First-principles data

- (11-20) IrCu₃ surface (R-3m, rhombohedral), thickness t = 5.2 Å: LDA (remark: doubtful: it includes the strain energy of another functional's geometry) surface energy 2.88 J/m²
- (110) La₉Ga₄ surface (I4/m, tetragonal), thickness t = 8.6 Å: HSE12s work function 2.99 eV
- β-gallium(II) sulfide, for T = 600 K: r2SCAN+rVV10 median heat-carrier speed in the most thermally conductive direction 2.2 km s⁻¹, τ_median of heat carriers along the axis of largest κ 19 ps
- Ag₃SbI₂Cl₆ (C2/m, monoclinic), Mössbauer hyperfine parameters of 121Sb: r2SCAN+rVV10 Sb IS vs. InSb 2.19 mm/s, Mössbauer quadrupole coupling of antimony -0.48 mm/s, EFG V_zz (Sb) 1.08 ×10²¹ V/m², EFG asymmetry parameter η at the Sb site 0.46
- Zn₂RhV₃O₈ (R-3m, rhombohedral): r2SCAN magnetic moment 0.00 μ_B/atom
- W₅N₆ (P6₃/mcm, hexagonal): r2SCAN mean phonon frequency ⟨ω⟩ for W atoms 205 1/cm, mean phonon frequency ⟨ω⟩ for N atoms 588 1/cm
- ordered Sn₀.₅Si₀.₅ (F-43m, cubic): r2SCAN mass density 4.48 g/cm³, E_coh per atom 3.81 eV per atom
- monoclinic zirconia (P2₁/c, monoclinic), Fᵢ–N(O) complex: HSE06 (remark: N_O–F_i(+6) can rearrange into a lower defect; the host may rearrange around N_O–F_i(+6); N_O–F_i(+6) may not be converged; N_O–F_i can rearrange into a lower defect) metastable (6+/5+) thermodynamic transition level above the valence band edge 0.76 eV, metastable (6+/5+) thermodynamic transition level below the conduction band edge 4.45 eV